With r2SCAN meta-GGA, we obtain for NaEuPt$_{2}$Tl [Cc] a density of 11.14 g/cm³, an energy above competing phases of 92 meV/atom, a cohesive energy of 3.95 eV/atom and a states at Fermi level of 0.62 per eV per atom. With r2SCAN meta-GGA, we obtain for RbSrCl3 (rubidium strontium chloride) [#148] an electronic permittivity of 2.31. With HSE06 hybrid DFT, we obtain for PbThF$_{6}$ [I4$_{1}$/a] a calculated band gap of 6.28 eV. With HSE06 hybrid DFT, we obtain for CdAlSbTe [R3m] a calculated band gap of 1.78 eV.